DFT results

formula & space group & theory & result \\
\hline
Ti6Mn5Ir & Immm & r2SCAN & E_hull 0.0 meV/atom; cohesive energy of the solid 4.60 eV atom⁻¹; electronic density of states at the Fermi level N(E_F) 0.65 per eV per atom; bare Sommerfeld coefficient 18.5 mJ/(mol K²); ρ_calc 7.60 g/cm^3; formation energy per atom including spin-orbit coupling -0.315 eV atom⁻¹ \\
NiPtZn6 & #69 & r2SCAN & E_hull 86 meV/atom; cohesive energy of the solid 2.63 eV atom⁻¹; electronic density of states at the Fermi level N(E_F) 0.30 per eV per atom; bare Sommerfeld coefficient 5.76 mJ/(mol K²); ρ_calc 9.98 g/cm^3; formation energy per atom including spin-orbit coupling -0.230 eV atom⁻¹ \\
LaRhGa & #129 & r2SCAN & E_hull 44 meV/atom; cohesive energy of the solid 4.91 eV atom⁻¹; electronic density of states at the Fermi level N(E_F) 0.81 per eV per atom; bare Sommerfeld coefficient 5.73 mJ/(mol K²); ρ_calc 7.66 g/cm^3 \\
GeSb & #164 & r²SCAN+rVV10 & E_hull 95 meV/atom; cohesive energy of the solid 3.33 eV atom⁻¹; electronic density of states at the Fermi level N(E_F) 0.13 per eV per atom; bare Sommerfeld coefficient 0.62 mJ/(mol K²); ρ_calc 5.82 g/cm^3; formation energy per atom including spin-orbit coupling 0.097 eV atom⁻¹ \\